First-principles data

[r2SCAN+rVV10] CuLi2Cl4 (Imma, #74) (remark: the magnetic order is undecided): total spin moment = 0.00 μB/formula unit
[HSE06 hybrid DFT] RuCsO3 (P21/c, #14) (remark: not the ground state; doubtful): net moment per formula unit = 1.0 μB
[r2SCAN meta-GGA] La2SiO4Se (Pbcm): net moment per formula unit = 0.00 μB
[r2SCAN meta-GGA] Li2Si (R-3m, #166): magnetic moment per formula unit = 0.00 μB